DFT results

- Pt12NiO16 (P-1): r2SCAN+U Vzz at the Ni nucleus -1.14 ×10²¹ V/m², electric field gradient asymmetry η at the nickel nucleus 0.56, Ni quadrupolar coupling magnitude 4.47 MHz, Ni NQR frequency ν_NQR (highest line) 2.35 MHz
- GaLaSi (I41md): r2SCAN Vzz at the La nucleus -1.75 ×10²¹ V/m², electric field gradient asymmetry η at the lanthanum nucleus 0.89, La quadrupolar coupling magnitude 8.73 MHz, La NQR frequency ν_NQR (highest line) 1.71 MHz, Vzz at the Ga nucleus -3.30 ×10²¹ V/m², electric field gradient asymmetry η at the gallium nucleus 0.69